Computed values

| crystal | symmetry | theory | result |
|---|---|---|---|
| PdCo3Zr8 | C222, No. 21 | DFT-r2SCAN | Zr 4d electron count per atom (filled states) 3.1; zirconium 4d band centre (filled states only, Fermi level at zero) -1.62 eV; Co 3d electron count per atom (filled states) 7.9; cobalt 3d band centre (filled states only, Fermi level at zero) -2.03 eV; Pd 4d electron count per atom (filled states) 9.1; palladium 4d band centre (filled states only, Fermi level at zero) -4.33 eV |
| GeBrF | P2_1/m, No. 11 | r2SCAN+rVV10 | Ge 4s electron count per atom (filled states) 1.8; centre of gravity of the occupied Ge 4s states with respect to the top of the valence band -5.23 eV; Ge 4p electron count per atom (filled states) 1.2; centre of gravity of the occupied Ge 4p states with respect to the top of the valence band -3.19 eV; Br 4p electron count per atom (filled states) 5.3; centre of gravity of the occupied Br 4p states with respect to the top of the valence band -1.79 eV |
| ordered Cd0.8Zn0.2O | R3m, No. 160 | DFT-r2SCAN | Cd 4d electron count per atom (filled states) 9.9; centre of gravity of the occupied Cd 4d states with respect to the top of the valence band -6.60 eV; Zn 3d electron count per atom (filled states) 9.9; centre of gravity of the occupied Zn 3d states with respect to the top of the valence band -4.73 eV; O 2p electron count per atom (filled states) 5.3; centre of gravity of the occupied O 2p states with respect to the top of the valence band -2.17 eV |
| Y4Ir2Zn | R-3m | DFT-r2SCAN | Y 4d electron count per atom (filled states) 2.2; yttrium 4d band centre (filled states only, Fermi level at zero) -2.17 eV; Ir 5d electron count per atom (filled states) 8.1; iridium 5d band centre (filled states only, Fermi level at zero) -2.61 eV; Zn 3d electron count per atom (filled states) 9.9; zinc 3d band centre (filled states only, Fermi level at zero) -7.45 eV |
| Ga3V12Ge | Pmmm, No. 47 | DFT-r2SCAN | Ge 4s electron count per atom (filled states) 1.3; germanium 4s band centre (filled states only, Fermi level at zero) -9.64 eV; Ge 4p electron count per atom (filled states) 3.2; germanium 4p band centre (filled states only, Fermi level at zero) -3.66 eV |
| Ca5Sb2Te2 | Cmce, No. 64 | r2SCAN+rVV10 | Te 5p electron count per atom (filled states) 5.4; centre of gravity of the occupied Te 5p states with respect to the top of the valence band -3.16 eV |
| K3La2PuS6 | C2/m | r2SCAN+rVV10 | Pu 5f electron count per atom (filled states) 5.3; centre of gravity of the occupied Pu 5f states with respect to the top of the valence band -0.54 eV; S 3p electron count per atom (filled states) 4.9; centre of gravity of the occupied S 3p states with respect to the top of the valence band -2.48 eV |
| ordered Ag3In0.2Al0.8 | P4/mmm, No. 123 | DFT-r2SCAN | Ag 4d electron count per atom (filled states) 9.8; silver 4d band centre (filled states only, Fermi level at zero) -5.26 eV; In 5s electron count per atom (filled states) 1.4; indium 5s band centre (filled states only, Fermi level at zero) -6.07 eV; In 5p electron count per atom (filled states) 2.6; indium 5p band centre (filled states only, Fermi level at zero) -3.41 eV |